DFT results

* orthorhombic LaPS in Pnma, holes: HSE06 + SOC thermopower S with 1e+18 carriers/cm³ at 900 K -240 μV K⁻¹, thermopower S with 1e+19 carriers/cm³ at 900 K 427 μV K⁻¹, thermopower S with 1e+20 carriers/cm³ at 900 K 347 μV K⁻¹, thermopower S with 1e+21 carriers/cm³ at 900 K 152 μV K⁻¹
* tetragonal Sr₂NdCu₂NbO₈ in I4/mcm: r2SCAN net magnetic moment excluding 4f moments 0.00 μB per formula unit